According to SevenNet-0 (machine-learned potential), cubic CsPbCl3 in Pm-3m has a conventional cell volume (Z = 1) of 189.2 Å³.
According to DFT-r2SCAN, LuAuGe in P63mc has a unit cell volume (18 atoms) of 383.4 Å³.
According to DFT-r2SCAN, orthorhombic Sr2IrZn3 in Fmmm has a conventional cell volume (48 atoms) of 1151 Å³.
According to r2SCAN+D3(BJ), Fe8S4TeSe3 in I4mm has a volume of the unit cell (32 atoms) of 556.7 Å³.
According to DFT-PBEsol, monoclinic NiNbO4 in P2/c has a unit cell volume (12 atoms) of 121.5 Å³ and a volume per atom of 10.12 Å³.
According to HSE06+D3, orthorhombic TiOI2 in Imm2 has a conventional cell volume (8 atoms) of 200.3 Å³.
According to DFT (LDA), cubic SrMg2In in F-43m has a unit cell volume of 401.9 Å³, a number of formula units Z of 4 and a volume per atom of 25.12 Å³.
According to BEEF-vdW, monoclinic PdAu3Al4 in Cc has a unit cell volume of 556.8 Å³ and a number of formula units Z of 4.
At the TM level, hexagonal W2Mo3N5 in P-6m2 shows a volume of the conventional unit cell of 101.7 Å³ and a number of formula units Z of 1.
According to DFT-r2SCAN, tetragonal Sr2CuGe2O7 in P-42_1m has a cell volume V (24 atoms) of 358.3 Å³.
At the DFT-r2SCAN level, tetragonal Ba2Gd7Sb5Te4 in I4/mmm shows a cell volume V of 1197 Å³ and a number of formula units Z of 2.
At the PET-OMat-S (machine-learned potential) level, trigonal InAl2N2As in P3m1 shows a unit cell volume (Z = 1) of 93.55 Å³.
According to MACE-MPA-0 (machine-learned potential), orthorhombic Rh2Ni in Pmmn has a unit cell volume (Z = 2) of 79.72 Å³.
According to DFT-HSE06, orthorhombic Fr9BiSb2 in Immm has a unit cell volume (24 atoms) of 1295 Å³.
According to DFT-r2SCAN, trigonal MgZn2P2 in P-3m1 has a cell volume of 86.35 Å³, a number of formula units Z of 1 and a volume per atom of 17.27 Å³.
At the DFT-r2SCAN level, trigonal Co2Al2Ge in P-3m1 shows a volume of the conventional unit cell (Z = 1) of 66.10 Å³ and a volume per atom of 13.22 Å³.
At the DFT (LDA) level, monoclinic In2Al2N3As in Cm shows a unit cell volume (Z = 2) of 244.2 Å³.
According to vdW-DF, trigonal Au5PdSn6 in P-3m1 has a volume of the unit cell (12 atoms) of 305.3 Å³.
According to DFT-r2SCAN, hexagonal Ti6CoSn2 in P-62m has a unit cell volume (Z = 1) of 157.5 Å³.
According to DFT (LDA), Mg4RhAu in P4/mmm has a unit cell volume of 101.7 Å³ and a number of formula units Z of 1.
At the r2SCAN+rVV10 level, RhBO3 in R-3c shows a conventional cell volume (hexagonal axes, 30 atoms) of 268.2 Å³.
According to DFT-HSE06, tetragonal K2NaLiTe2 in P-4m2 has a conventional cell volume of 196.9 Å³ and a number of formula units Z of 1.
According to r2SCAN+U, rhombohedral Cr3Rh2O12 in R-3 has a cell volume V (hexagonal axes) of 1481 Å³ and a number of formula units Z of 6.
At the PET-OMat-S (machine-learned potential) level, rhombohedral InGa6As3Sb4 in R3m shows a volume of the unit cell (hexagonal axes, Z = 3) of 1186 Å³.